{"compound": "Na₄SnO₄", "space_group": "#82", "method": "r2SCAN+rVV10", "total magnetic moment [μB per formula unit]": 0.00}
{"compound": "MnPtSi2", "space_group": "P21", "method": "SOGGA", "remark": "another spin order may be lower", "net moment per formula unit [μB]": 1.06}
{"compound": "Th₅PSe₄", "space_group": "#139", "method": "DFT-r2SCAN", "magnetic moment per formula unit [μB]": 0.00}
{"compound": "Na₆WN₄", "space_group": "#186", "method": "DFT-r2SCAN", "magnetic moment [μB/formula unit]": 0.00}
{"compound": "K2Ag2Au", "space_group": "Immm", "method": "r2SCAN+rVV10", "net magnetic moment [μB/formula unit]": 0.00}
{"compound": "La₂CoSnO₆", "space_group": "#225", "method": "DFT-HSE06", "remark": "another spin order may be lower", "net magnetic moment [μB/formula unit]": 3.0}
{"compound": "FeSi-type OsSi", "method": "r2SCAN+rVV10", "total magnetic moment [μB per formula unit]": 0.00}
{"compound": "BeZrN2", "space_group": "Cmcm", "method": "DFT-r2SCAN", "magnetic moment per formula unit [μB]": 0.00}
{"compound": "CoRh6Pd", "space_group": "C2/m", "method": "DFT-r2SCAN", "total magnetic moment per formula unit [μB]": 0.00}
{"compound": "Ag₃Al₂Si₃BO₁₂", "space_group": "#4", "method": "DFT-HSE06", "magnetic moment [μB per formula unit]": 0.00}
{"compound": "La₂PdGe₆", "space_group": "#8", "method": "DFT-r2SCAN", "total magnetic moment per formula unit [μB]": 0.00}
{"compound": "VSn₂S₄Se₂", "space_group": "#12", "method": "vdW-DF", "remark": "another spin order may be lower", "total magnetic moment [μB per formula unit]": 1.06}